CaMgF₄ (space group No. 123) / GGA-PBEsol / unit cell volume (Z = 1) 70.03 Å³
TiO2 (space group P6222) / PET-OMat-S (machine-learned potential) / unit cell volume 182.1 Å³ / number of formula units Z 3 / volume per atom 20.23 Å³
Sr₃Sc₂TiO₉ (space group No. 164) / MACE-MPA-0 (machine-learned potential) / unit cell volume (15 atoms) 201.0 Å³
TaCu₅ (space group No. 65) / r2SCAN+rVV10 / unit cell volume 150.8 Å³ / number of atoms in the cell 12
HoLuS₃ (space group No. 146) / r2SCAN+rVV10 / unit cell volume (hexagonal axes, Z = 6) 750.0 Å³
Ga₈TeSe₄S₃ (space group No. 156) / r2SCAN+D3(BJ) / unit cell volume 384.5 Å³ / number of formula units Z 1
CdHgGe₂P₃As (space group No. 1) / GGA-PBEsol / unit cell volume 182.7 Å³ / number of formula units Z 1 / volume per atom 22.84 Å³
ZrSn₂S₃Se₃ (space group No. 146) / HSE06+D3(BJ) / unit cell volume (hexagonal axes) 632.1 Å³ / number of atoms in the cell 27
half-Heusler TiIrAs / mBEEF / unit cell volume (12 atoms) 200.3 Å³
YbHBr (space group P4/nmm) / r²SCAN / unit cell volume (6 atoms) 118.2 Å³
GeSiO₄ (space group No. 65) / rigid-ion Morse (force field) / unit cell volume 106.4 Å³ / number of formula units Z 2 / volume per atom 8.868 Å³
Heusler Cu₂MnIn / vdW-DF2 / unit cell volume (Z = 4) 262.4 Å³ / volume per atom 16.40 Å³